Task: estimate the r2SCAN result for Ba3La4O9 [R3].
Answer: rms displacement along one axis at 298 K (Ba) 0.120 Å, rms displacement along one axis at 298 K (La) 0.086 Å and rms displacement along one axis at 298 K (O) 0.134 Å

Q: What does r2SCAN+rVV10 give for Cd2SnSiAs4 [I-42m]?
A: The rms displacement along one axis at 298 K (Cd) is 0.132 Å, the rms displacement along one axis at 298 K (Sn) is 0.104 Å, the rms displacement along one axis at 298 K (Si) is 0.096 Å and the rms displacement along one axis at 298 K (As) is 0.107 Å.

Task: estimate the r2SCAN+rVV10 result for Cs6CaS4 [P63mc].
Answer: rms displacement along one axis at 298 K (Cs) 0.176 Å, rms displacement along one axis at 298 K (Ca) 0.134 Å and rms displacement along one axis at 298 K (S) 0.156 Å

Task: estimate the r2SCAN+U result for CsFe3(SeO3)2F6 [P-3m1].
Answer: rms displacement along one axis at 298 K (Cs) 0.149 Å, rms displacement along one axis at 298 K (Fe) 0.093 Å, rms displacement along one axis at 298 K (Se) 0.101 Å, rms displacement along one axis at 298 K (O) 0.124 Å and rms displacement along one axis at 298 K (F) 0.146 Å

Task: estimate the r2SCAN result for NaErGeO4 [Pnma].
Answer: rms displacement along one axis at 298 K (Na) 0.109 Å, rms displacement along one axis at 298 K (Er) 0.068 Å, rms displacement along one axis at 298 K (Ge) 0.069 Å and rms displacement along one axis at 298 K (O) 0.087 Å

Q: What does r2SCAN give for Er2O2Se [P-3m1]?
A: The rms displacement along one axis at 298 K (Er) is 0.063 Å, the rms displacement along one axis at 298 K (O) is 0.073 Å and the rms displacement along one axis at 298 K (Se) is 0.070 Å.